* glassy IGZO (Zn:In:Ga = 59:33:8): r2SCAN with HSE06's shift (remark: a learned potential made the glass) index of refraction at 633 nm 2.114
* glassy zinc magnesium oxide (Zn0.71Mg0.29O): r2SCAN with HSE06's shift (remark: a learned potential made the glass) index of refraction at 633 nm 1.958
* glassy zinc indium aluminum oxide (In/(Zn+In+Al) = 0.16, Al/(Zn+In+Al) = 0.09): r2SCAN with HSE06's shift (remark: a learned potential made the glass) index of refraction at 633 nm 2.042
* glassy IZO (Zn:In = 52:48): r2SCAN with HSE06's shift (remark: a learned potential made the glass) index of refraction at 633 nm 2.188